DFT results

Y4OsCl4 in C2/c, 189Os Mössbauer spectrum by r2SCAN+rVV10 => isomer shift against a source of ¹⁸⁹Ir (Os) -1.53 mm/s
Li2Na2O6Os in P-31m, trigonal, Mössbauer signal from 189Os nuclei by r2SCAN meta-GGA => isomer shift against a source of ¹⁸⁹Ir (Os) -2.81 mm/s